AgHoO2 (R-3m, No. 166) | HSE06 (remark: not the ground state) | magnetic moment per atom: 1.00 μB per atom
MgCrTeO6 (P-31c, No. 163) | r2SCAN | magnetic moment per atom: 0.22 μB per atom
Fe4CoPd2Ni (P4/mmm, No. 123) | PBEsol | magnetic moment per atom: 1.69 μB per atom
Co2InBr8 (C2/m, No. 12) | r2SCAN+U+rVV10 | magnetic moment per atom: 0.00 μB per atom
CuCr2S4 (Pnma, No. 62) | r2SCAN | magnetic moment per atom: 0.71 μB per atom [observed: CuCr2S4 (spinel, Fd-3m): saturation moment per atom 0.71 μB]
BaSrV4Mo2O16 (C2/m, No. 12) | HSE06 | magnetic moment per atom: 0.17 μB per atom
Cs2LiEuI6 (Fm-3m, No. 225) | r2SCAN+rVV10 | magnetic moment per atom: 0.60 μB per atom
Rb3PuF6 (C2, No. 5) | r2SCAN | magnetic moment per atom: 0.50 μB per atom